Simulation summary

r2SCAN+U predicts that Ti3O5 (space group C2/m) has a mean vibrational wavenumber of the Ti sublattice of 289 cm⁻¹ and a mean vibrational wavenumber of the O sublattice of 434 cm⁻¹. HSE06 hybrid DFT predicts that SnSi3Ge2N8 (space group Pm) has a theoretical VBM–CBM gap of 4.1 eV. r2SCAN meta-GGA gives La2SnSi3Sb2 (space group Fmmm) a density ρ of 6.211 g/cm3, a mean distance to the closest neighbouring atom of 3.195 Å, an a-axis lattice constant of 8.999 Å, a lattice constant b of 9.072 Å, a lattice parameter c of 9.489 Å and a mean bond length at the Sn site for 12-fold coordination of 3.249 Å. r2SCAN meta-GGA predicts that B4CO4 (space group I-4) has a peak electromechanical coupling k² of the shear thickness mode of 2.7 %, a largest thin-film piezoelectric coefficient e31,f of 0.73 C/m² and a highest figure of merit for piezoelectric energy harvesting of 8.1 GPa. r2SCAN+rVV10 gives RbAg3HfSe4 (space group P-43m) a mean net atomic charge of Rb from Bader analysis of 0.82 e, a mean net atomic charge of Ag from Bader analysis of 0.27 e, a mean net atomic charge of Hf from Bader analysis of 1.93 e and a mean net atomic charge of Se from Bader analysis of -0.89 e. r2SCAN+D3(BJ) gives Ga4Se3S (space group P63mc) (-1.2% biaxial strain in the (0001) plane) a lowest zone-center optical phonon frequency (negative if imaginary) of 12.35 cm⁻¹. r2SCAN meta-GGA gives MgO (space group P63/mmc) a mean net atomic charge of Mg from Bader analysis of 1.74 e and a mean net atomic charge of O from Bader analysis of -1.74 e. SevenNet-0 (machine-learned potential) predicts that Zn2HfGeO6 (space group R3) has a V/N of 11 Å³ per atom.